Simulation summary

| Formula | Symmetry | System | Theory | Remark | Result |
|---|---|---|---|---|---|
| Y2Zr2S7 | Fd-3m | - | MS0 | doubtful | orientationally averaged effective hole mass (harmonic average) 0.543 m0 |
| pyrite-type GeN2 | - | -3% [111] uniaxial strain, lateral dimensions fixed | DFT (PBEsol) | doubtful | orientationally averaged effective hole mass (harmonic average) 0.487 m0 |
| ScGa2AlN4 | P-4m2 | - | MN15-L | - | orientationally averaged effective hole mass (harmonic average) 0.883 m0 |
| SrLu2HfO6 | R-3 | on the lattice of SrLa2HfO6 | DFT (PBEsol) | - | orientationally averaged effective hole mass (harmonic average) 1.373 m0; arithmetic mean of the Voigt and Reuss shear moduli 56.53 GPa; VRH-averaged elastic modulus E 139.1 GPa; second-order elastic constant C11 196.1 GPa; second-order elastic constant C12 59.38 GPa |
| Cs2Rb2KCuAs2 | R-3m | - | DFT (PBEsol) | - | orientationally averaged effective hole mass (harmonic average) 1.338 m0 |
| SrAl2O4 | Ama2 | - | r2SCAN meta-GGA | doubtful | orientationally averaged effective hole mass (harmonic average) 1.929 m0 |
| Mo2S3Te | - | sheet | r2SCAN+rVV10 | - | orientationally averaged effective hole mass (harmonic average) 3.484 m0 |
| Nb2VMn3Al6 | Imm2 | - | LAK | doubtful | orientationally averaged effective hole mass (harmonic average) 0.504 m0 |
| FrRuF6 | R-3m | - | r2SCAN meta-GGA | doubtful | orientationally averaged effective hole mass (harmonic average) 8.412 m0 |
| ferroelectric LiTaO3 | R3c | - | r2SCAN meta-GGA | doubtful | orientationally averaged effective hole mass (harmonic average) 1.838 m0 |
| W2Mo3Se10 | Cm | nanosheet, 2 monolayers | r2SCAN+D3(BJ) | - | orientationally averaged effective hole mass (harmonic average) 1.282 m0 |
| PbCaF4 | I41/amd | - | r2SCAN+rVV10+SOC | - | orientationally averaged effective hole mass (harmonic average) 2.907 m0 |